DFT results

Calculations on Ti5W7O20(PO4)8 (P-1, No. 2) with r2SCAN+U (remark: the magnetic order is undecided) yield a highest magnetic moment on any atom of 0.66 μ_B, a saturation magnetisation μ_0M_s of 0.02 T and a FM stabilisation energy against the most favourable competing order of 0.0 meV per magnetic atom.
Calculations on LaSb3O9 (P21/m, No. 11) with r2SCAN yield a ΔE_f of -1.97 eV per atom.
With r2SCAN shifted to the HSE06 gap, we obtain for AgBSe2 (C2/c, No. 15) a calculated absorption onset relative to the band gap of 0.54 eV, an energy at which direct absorption first reaches 10 per micrometre of 2.76 eV, an α_dir(589 nm) of 0.00 per μm and a maximum theoretical PV efficiency for a 0.5-micrometer-thick absorber (direct absorption only) of 12.7 %.
With HSE06, we obtain for the cadmium telluride CdTe (P42/mnm, No. 136) a calculated bandgap of 1.69 eV. Experiment gives CdTe (phase not stated) a band gap of 1.44 eV (298 K, one of two phases listed, phase not identified).
Calculations on holes in Sr2Sc2O5 (P4/mmm) with r2SCAN+SOC yield a maximum PF/τ at 300 K of 7.5 ×10¹⁰ W/(m K² s), a maximum PF/τ at 600 K of 18 ×10¹⁰ W/(m K² s) and a maximum PF/τ at 900 K of 36 ×10¹⁰ W/(m K² s).
With SG4, we obtain for TlNO2 (P3121, No. 152) ((0001) biaxial strain, ε = -2.4%) a harmonic mean of the directional hole effective masses of 1.402 m₀, an elastic strain energy of 2.986 meV/atom and an average in-plane stress (tensile positive) of -1.050 GPa.
Calculations on a (11-20) slab of lithium chromium selenide LiCrSe2 (P-3m1, No. 164) (d_slab = 10.9 Å) with HISS yield a total magnetic moment per atom of 0.75 μ_B/atom.
Calculations on the lithium manganese aluminum hydride LiMnAlH6 (P21/c, No. 14) with r2SCAN yield an electric field gradient (EFG) V_zz at lithium nuclei of -0.054 ×10²¹ V/m², a Li-site field-gradient asymmetry parameter of 0.70, a size of the Li NMR quadrupolar coupling C_Q of 0.052 MHz, a highest Li NQR frequency of 0.028 MHz, an electric field gradient (EFG) V_zz at manganese nuclei of -8.40 ×10²¹ V/m² and a Mn-site field-gradient asymmetry parameter of 0.61.
Calculations on the tantalum antimonide TaSb (P4/nmm, No. 129) with r2SCAN+rVV10 yield a nearest-neighbour bond length d(Ta–Sb) of 2.83 angstrom.
Calculations on the bismuth iron gallium oxide Bi2FeGaO6 (P1, No. 1) with r2SCAN+U yield a m_e* at 11° from [1−11] of 0.48 m₀, a m_e* at 7° from [110] of 0.55 m₀ and a m_e* at 4° from [10−1] of 0.57 m₀.
Calculations on the Li-Fe-Pd-Al compound LiFe2Pd3Al6 (C2/m, No. 12) with r2SCAN yield a shear modulus of 75 GPa and a Young's modulus E of 189 GPa.
With r2SCAN, we obtain for α-MgPd3 (I4/mmm, No. 139) a bulk elastic modulus of 144 GPa.